First-principles data

compound; space group; system; functional; calculated Eg [eV]
Au1 Ba2 Cu1; R3m, No. 160; +2.4% strain along [1-100], no Poisson relaxation; HSEsol; 0.00